Simulation summary

Q: What does PET-MAD-S 1.6 (machine-learned potential) give for Pb<sub>2</sub>SnHfO<sub>6</sub> [R3m]?
A: The volume of the unit cell (hexagonal axes, Z = 3) is 422.2 Å³.

Q: What does DFT-PBE give for HfTa [P4/mmm]?
A: The volume of the unit cell (2 atoms) is 40.65 Å³ and the volume per atom is 20.32 Å³.

Q: What does DFT-PBEsol give for Pb<sub>2</sub>SnS<sub>3</sub> [P2<sub>1</sub>/m]?
A: The volume of the unit cell is 300.3 Å³, the number of atoms in the cell is 12 and the volume per atom is 25.02 Å³.

Task: estimate the DFT-r2SCAN result for Ti6CuGa2 [P-62m].
Answer: volume of the unit cell (9 atoms) 145.5 Å³